GGA-PBEsol run on W2Ta (I4/mmm, tetragonal) finished: unit cell volume = 97.50 Å³, number of formula units Z = 2
r2SCAN+rVV10 run on Ba7Bi3N2 (Cmmm, orthorhombic) finished: cell volume V = 825.1 Å³, number of atoms in the cell = 24
r²SCAN run on CeNiAs2 (P4/nmm, tetragonal) finished: unit cell volume = 154.7 Å³, number of atoms in the cell = 8
GGA-PBEsol run on Gd3TiO (P-4m2, tetragonal) (remark: doubtful) finished: conventional cell volume (Z = 1) = 107.0 Å³
HSE run on Na2SrMnP2O8 (P-3m1, trigonal) finished: unit-cell volume = 171.1 Å³, number of atoms in the cell = 14
SevenNet-l3i5+D3(BJ) (machine-learned potential) run on ScInAl2O6 (P-3m1, trigonal) finished: unit cell volume = 107.2 Å³, number of atoms in the cell = 10
r²SCAN run on KF (Fm-3m, cubic) finished: volume of the unit cell = 148.0 Å³, number of atoms in the cell = 8
GGA-PBEsol run on In2AlAs2Sb (P3m1, trigonal) finished: volume of the unit cell (Z = 1) = 170.8 Å³, volume per atom = 28.47 Å³
r2SCAN+rVV10+SOC run on Zn3Cd (Pm-3m, cubic) finished: unit cell volume = 63.79 Å³, number of formula units Z = 1
GGA-PBEsol run on Ti6Sn2O (Fm-3m) finished: cell volume V (36 atoms) = 561.8 Å³, volume per atom = 15.61 Å³
r2SCAN+rVV10 run on ZrSBr (Pmmn, orthorhombic) finished: volume of the unit cell = 145.3 Å³, number of formula units Z = 2
GFN1-xTB (tight binding) run on Al6P3As2Sb (C2, monoclinic) finished: conventional cell volume (Z = 2) = 525.8 Å³
r²SCAN run on YAlWS6 (P312, trigonal) finished: unit-cell volume = 193.0 Å³, number of atoms in the cell = 9
HSE run on LiBaF3 (Pm-3m) finished: conventional cell volume (5 atoms) = 63.80 Å³, volume per atom = 12.76 Å³
r²SCAN run on Mg2CdZnS4 (P3m1) finished: volume of the unit cell (8 atoms) = 180.5 Å³
r²SCAN run on Bi4Ti3O12 (R3, rhombohedral) finished: unit cell volume (hexagonal axes) = 735.3 Å³, number of formula units Z = 3, volume per atom = 12.90 Å³